We ran PBEsol+DMFT on MoAl5 (P6322) and found that its coefficient of the T-linear term in the electronic heat capacity is 2.610 mJ/(mol K²).
We ran PBEsol+DMFT on Zr4Ir4FeCoNi2Al4 (I-42m) (+4.5% biaxial strain in the (001) plane) and found that its coefficient of the T-linear term in the electronic heat capacity is 50.00 mJ/(mol K²).
We ran PBEsol+DMFT on the (110) face of cubic RhPdNiAl (F-43m, cubic) (film 6.3 angstroms in thickness) and found that its coefficient of the T-linear term in the electronic heat capacity is 64.64 mJ/(mol K²).
When monoclinic HfFeAl2 (P2_1/m, monoclinic) is calculated with r²SCAN, the E_hull is 87 meV/atom, the atomization energy per atom is 4.89 eV per atom, the N(E_F) is 0.35 per eV per atom, the Sommerfeld parameter γ from the bare DOS at E_F is 3.32 mJ/(mol K²), the density is 7.55 g/cm^3 and the E_form (SOC) is -0.338 eV per atom.
When cubic Mg2CrH6 (Fm-3m, cubic) is calculated with r²SCAN, the E_hull is 55 meV/atom, the atomization energy per atom is 2.46 eV per atom, the N(E_F) is 0.18 per eV per atom, the Sommerfeld parameter γ from the bare DOS at E_F is 3.78 mJ/(mol K²) and the density is 2.45 g/cm^3.
We ran r²SCAN on non-crystalline B40Mo31Ti10W19 (remark: a learned potential made the glass) and found that its vibrational entropy (300 K) is 2.67 k_B per atom and its zero-point energy is 61.0 meV/atom.
We ran PBEsol+DMFT on monoclinic Sc4Co2Sn5 (C2/m, monoclinic) (at the lattice parameters of Y4Co2Sn5) and found that its coefficient of the T-linear term in the electronic heat capacity is 24.93 mJ/(mol K²).
When monoclinic La4CSe2S (P2/m, monoclinic) is calculated with r2SCAN+rVV10, the E_hull is 8 meV/atom, the atomization energy per atom is 5.98 eV per atom, the N(E_F) is 0.34 per eV per atom, the Sommerfeld parameter γ from the bare DOS at E_F is 6.40 mJ/(mol K²) and the density is 6.12 g/cm^3.